crystal & space group & functional & result \\
\hline
DyIr3B2 & P6/mmm & r2SCAN & reflectance (450 nm) 46 %; reflectance (550 nm) 58 %; reflectance (633 nm) 54 %; reflectance (650 nm) 53 % \\
ZnAg$_2$GeTe$_4$ & I$\bar{4}$ & r2SCAN+rVV10 & shear modulus 16.5 GPa; Young's modulus 44.5 GPa; Poisson ratio 0.35; density 5.98 g/cm³; hydrostatic bulk modulus 48.8 GPa; universal anisotropy index 0.90 \\